Calculated properties

When YbMg2Sb2 (P-3m1) is calculated with MACE-MPA-0 (machine-learned potential), the unit-cell volume is 144.4 Å³, the number of formula units Z is 1 and the volume per atom is 28.87 Å³.
We ran r2SCAN on MnNiO$_8$S$_2$ (P$\bar{3}$m1, #164) and found that its unit-cell volume is 137.9 Å³, its number of formula units Z is 1 and its volume per atom is 11.49 Å³.
We ran r²SCAN+rVV10 on Br$_2$HgIn$_2$Se$_3$ (C2, #5) and found that its unit-cell volume is 488.5 Å³ and its number of atoms in the cell is 16.
We ran r²SCAN+D3(BJ) on MgO$_3$Zn$_2$ (P3m1, #156) and found that its unit-cell volume (Z = 1) is 70.09 Å³.
When Mg$_2$O$_{10}$Si$_2$Zn$_3$ (C222$_1$, #20) is calculated with r2SCAN, the unit-cell volume (68 atoms) is 843.2 Å³ and the volume per atom is 12.40 Å³.
We ran r²SCAN-L on NiSiP2 (P-4m2) and found that its unit-cell volume is 67.02 Å³, its number of formula units Z is 1 and its volume per atom is 16.76 Å³.
We ran r2SCAN on LaOTe$_2$V (C2/m, #12) and found that its unit-cell volume (Z = 4) is 461.4 Å³ and its volume per atom is 23.07 Å³.
We ran PBEsol on Ge$_2$MoSi$_2$Zr (C2/m, #12) and found that its unit-cell volume is 187.1 Å³, its number of atoms in the cell is 12 and its volume per atom is 15.59 Å³.
We ran r²SCAN+rVV10 on Pb2CdO2Cl2 (C2/m) and found that its unit-cell volume (14 atoms) is 299.9 Å³.
We ran PBEsol on ordered GeS$_{0.5}$Te$_{0.5}$ (R$\bar{3}$m, #166) and found that its unit-cell volume (hexagonal axes) is 266.5 Å³ and its number of atoms in the cell is 12.
We ran r²SCAN+rVV10 on Br$_5$In$_2$MgNa (Cmc2$_1$, #36) and found that its unit-cell volume is 1088 Å³ and its number of formula units Z is 4.
When NiPtSi$_2$ (Pmc2$_1$, #26) is calculated with PET-OMat-S (machine-learned potential), the unit-cell volume (8 atoms) is 109.6 Å³.